Calculated properties

Within r2SCAN+rVV10, monoclinic Al4InAgSe8 [C2, No. 5] is found to have a hole effective mass mh* at 19° from the (100) normal of 1.9 m_e, a hole effective mass along the b axis of 3.8 m_e and an effective mass of holes at 19° to the c-axis of 3.9 m_e.
Within r2SCAN+rVV10, monoclinic PbCa2NaCl8 [P2/m, No. 10] is found to have a hole effective mass along [10−1] of 3.8 m_e, a hole effective mass along the b axis of 6.5 m_e and an effective mass of holes at an angle of 2° to [101] of 11 m_e.
Within DFT-r2SCAN, tetragonal ZnMgGeO4 [P4_122, No. 91] is found to have an ab-plane hole mass of 1.5 m_e and a c-axis hole effective mass of 3.4 m_e.
tetragonal Bi5Ba8F [I-4, No. 82] was studied in r2SCAN+rVV10, where its ab-plane hole mass equals 0.54 m_e and its c-axis hole effective mass equals 0.84 m_e.
monoclinic MoNpNa2O6 [P2_1/c, No. 14] was studied in DFT-r2SCAN, where its c-axis hole effective mass equals 2.3 m_e and its hole effective mass along the b axis equals 3.1 m_e.
orthorhombic CuLuCaSe2S [Cmcm, No. 63] was studied in DFT-r2SCAN, where its hole effective mass along the a axis equals 0.73 m_e, its c-axis hole effective mass equals 1.0 m_e and its hole effective mass along the b axis equals 1.3 m_e.
Within r2SCAN+rVV10, Rb2CuGeCl5 [Cmc21] is found to have a hole effective mass along the a axis of 1.0 m_e and a c-axis hole effective mass of 7.2 m_e.
monoclinic Sb2OTe2 [C2/m, No. 12] was studied in r2SCAN+rVV10, where its hole effective mass along the b axis equals 0.34 m_e, its hole effective mass mh* at 16° from the (001) normal equals 0.36 m_e and its mh* (16° from a) equals 10 m_e.
C13H9Cl2N5OS2 [P-1] was studied in r2SCAN+rVV10, where its effective mass of holes at 14° to the c-axis equals 18 m_e and its hole effective mass mh* at 14° from the (100) normal equals 39 m_e.
Within r2SCAN+U+rVV10, monoclinic MnPb2Br6 [C2/m, No. 12] is found to have a hole effective mass along the b axis of 2.4 m_e, a c-axis hole effective mass of 9.5 m_e and a hole effective mass perpendicular to the bc plane of 14 m_e.
tetragonal HfCaO3 [I4/mcm, No. 140] was studied in DFT-r2SCAN, where its ab-plane hole mass equals 0.77 m_e.
monoclinic VKCsCl6 [Cm, No. 8] was studied in r2SCAN+U+rVV10, where its effective mass of holes at 4° to the c-axis equals 2.9 m_e, its hole effective mass mh* at 4° from the (100) normal equals 3.4 m_e and its hole effective mass along the b axis equals 3.9 m_e.